{"formula": "IrRh2NiAl4", "sg": "R-3m", "case": "neutral Ir vacancy, 32-atom cell, from the pure elements", "xc": "DFT-PBEsol", "energy of formation [eV]": 1.64}
{"formula": "PdRhTe6", "sg": "R-3", "xc": "r2SCAN+rVV10", "Fermi-level density of states [per eV per atom]": 0.53}